First-principles data

When Mn4O5 [P21/m] is calculated with r²SCAN, the theoretical density is 4.93 g/cc and the cohesion energy is 5.02 eV atom⁻¹.
When ZrBaN₂ [No. 129] is calculated with r²SCAN+rVV10, the theoretical density is 5.89 g/cc, the energy relative to competing phases is -135 meV/atom and the cohesion energy is 6.05 eV atom⁻¹.
When CaLi₂NH [No. 156] is calculated with r²SCAN, the theoretical density is 1.84 g/cc, the energy relative to competing phases is 38 meV/atom and the cohesion energy is 3.09 eV atom⁻¹.
In experiments on Ag2CO3 (P21/m), the density is 6.08 g/cm³ (298 K). We ran PBE+D3 on Ag2CO3 [P3] and found that its theoretical density is 5.84 g/cc.
We ran r²SCAN+rVV10 on ReClF₄ [No. 8] and found that its theoretical density is 5.01 g/cc, its energy relative to competing phases is 56 meV/atom and its cohesion energy is 4.12 eV atom⁻¹.
We ran GGA-PBE on In₃La₇Ba₂O₃ [No. 65] and found that its theoretical density is 6.52 g/cc, its cohesion energy is 4.67 eV atom⁻¹ and its DOS at E_F is 0.57 per eV per atom.
When Ba3Sr2F10 [R-3m] is calculated with r²SCAN, the theoretical density is 4.69 g/cc, the energy relative to competing phases is 14 meV/atom and the cohesion energy is 5.42 eV atom⁻¹.
We ran r²SCAN on Hf₆Sc₂Th [No. 12] (no spin) and found that its theoretical density is 10.84 g/cc, its cohesion energy is 5.73 eV atom⁻¹ and its DOS at E_F is 0.855 per eV per atom.
When ScAgCs₂F₆ [No. 225] is calculated with r²SCAN, the theoretical density is 4.90 g/cc.
Experiment gives LuI3 (R-3) a density of 5.6 g/cm³ (BiI3 type, single crystal). We ran GGA-PBE on LuI3 [R-3] and found that its theoretical density is 4.75 g/cc, its energy relative to competing phases is -317 meV/atom and its cohesion energy is 3.39 eV atom⁻¹.
When Heusler GaNbRu₂ is calculated with r²SCAN, the theoretical density is 10.38 g/cc, the cohesion energy is 6.05 eV atom⁻¹ and the DOS at E_F is 0.04 per eV per atom.
When Au₂CsP [No. 166] is calculated with r²SCAN+rVV10, the theoretical density is 6.90 g/cc and the cohesion energy is 3.43 eV atom⁻¹.
We ran r²SCAN on Bi₂Na₅H [No. 8] and found that its theoretical density is 3.94 g/cc and its energy relative to competing phases is 49 meV/atom.
We ran GGA-PBE on NiScAs [No. 62] and found that its theoretical density is 6.41 g/cc, its energy relative to competing phases is -83 meV/atom, its cohesion energy is 4.97 eV atom⁻¹ and its DOS at E_F is 0.06 per eV per atom.
We ran GGA-PBE on ThCo5 [P6/mmm] and found that its theoretical density is 10.29 g/cc, its energy relative to competing phases is 11 meV/atom, its cohesion energy is 5.37 eV atom⁻¹ and its DOS at E_F is 1.40 per eV per atom.
We ran r²SCAN+U+rVV10 on MnLi₂F₄ [No. 15] and found that its theoretical density is 3.23 g/cc and its energy relative to competing phases is 41 meV/atom.
We ran r²SCAN+U on Co₂Ba₂O₅ [No. 139] and found that its theoretical density is 6.12 g/cc.
When Au₅MgGd [No. 119] is calculated with r²SCAN, the theoretical density is 14.34 g/cc, the energy relative to competing phases is 2 meV/atom, the cohesion energy is 3.88 eV atom⁻¹ and the DOS at E_F is 0.35 per eV per atom.
When PdCuF₆ [No. 148] is calculated with r²SCAN, the theoretical density is 4.95 g/cc, the energy relative to competing phases is -35 meV/atom and the cohesion energy is 3.27 eV atom⁻¹.
When La3SbSe3 [R3c] is calculated with GGA-PBEsol, the theoretical density is 6.83 g/cc.
We ran r²SCAN+rVV10 on Fr2PdBr4 [Cmce] and found that its theoretical density is 5.58 g/cc and its energy relative to competing phases is -6 meV/atom.
We ran r²SCAN on Os₂La₂I [No. 194] and found that its theoretical density is 8.92 g/cc, its cohesion energy is 5.78 eV atom⁻¹ and its DOS at E_F is 1.20 per eV per atom.
When CrAl₂Se₄ [No. 82] is calculated with r²SCAN, the theoretical density is 3.95 g/cc, the energy relative to competing phases is 74 meV/atom and the cohesion energy is 3.83 eV atom⁻¹.
We ran r²SCAN+rVV10 on Ag₂Cs₃Cl₅ [No. 115] and found that its theoretical density is 4.28 g/cc, its energy relative to competing phases is 36 meV/atom and its cohesion energy is 3.17 eV atom⁻¹.
We ran GGA-PBE on Sc₂MgO₄ [No. 74] and found that its theoretical density is 3.51 g/cc, its energy relative to competing phases is 54 meV/atom and its cohesion energy is 6.42 eV atom⁻¹.
We ran r²SCAN on Be₃CuNb₂ [No. 166] and found that its theoretical density is 6.36 g/cc, its energy relative to competing phases is 35 meV/atom, its cohesion energy is 4.86 eV atom⁻¹ and its DOS at E_F is 0.66 per eV per atom.
We ran r²SCAN on MnCuSe₂ [No. 33] and found that its theoretical density is 5.16 g/cc, its energy relative to competing phases is 39 meV/atom, its cohesion energy is 3.58 eV atom⁻¹ and its DOS at E_F is 0.39 per eV per atom.
We ran r²SCAN on AlInMnS₄ [No. 82] and found that its theoretical density is 3.32 g/cc, its energy relative to competing phases is 23 meV/atom and its cohesion energy is 4.04 eV atom⁻¹.
We ran r²SCAN+rVV10 on Lu₃K₄SbSe₈ [No. 166] and found that its theoretical density is 5.37 g/cc and its cohesion energy is 4.31 eV atom⁻¹.
We ran r²SCAN+U on Ga₂Ba₃GeO₈ [No. 11] (no spin) and found that its theoretical density is 6.25 g/cc.
We ran r²SCAN on AlMo₂Ti [No. 225] and found that its theoretical density is 7.19 g/cc, its cohesion energy is 4.86 eV atom⁻¹ and its DOS at E_F is 1.43 per eV per atom.
Experiment gives CsCaCl3 (Pm-3m) a density of 2.9 g/cm³. When CsCaCl₃ (cesium calcium chloride) [No. 63] is calculated with GGA-PBE, the theoretical density is 2.85 g/cc, the energy relative to competing phases is 26 meV/atom and the cohesion energy is 3.69 eV atom⁻¹.